Simulation summary

Q: What does r2SCAN give for MgAgZn3 (P2_1/m)?
A: The unscreened intraband plasma energy is 6.29 eV, the lowest principal unscreened plasma frequency is 5.35 eV, the energy of the lowest plasmon mode is 10.98 eV, the plasmonic figure of merit −ε′/ε″ at 633 nm is 0.69, the fraction of incident sunlight absorbed by an opaque specimen is 24 % and the T_vis of a 10 nm film is 15 %.

Q: What does r²SCAN+U shifted to the HSE06 gap give for CsMn2F6 (Imma)?
A: The na(589 nm) is 1.76, the refractive index for 589 nm light polarised parallel to the b-axis is 1.30 and the refractive index along the c axis at 589 nm is 1.73.

Task: estimate the r²SCAN+rVV10 result for FeIrSb6 (C2/m).
Answer: Fe–Sb nearest-neighbor distance 2.56 angstrom and Ir–Sb nearest-neighbor distance 2.61 angstrom

Q: What does r²SCAN+rVV10 give for ThNI (P4/nmm)?
A: The distance to the convex hull is 0.0 meV/atom, the cohesive energy of the solid is 6.26 eV atom⁻¹, the D_calc is 7.92 g cm⁻³ and the SOC-corrected formation energy is -2.049 eV atom⁻¹.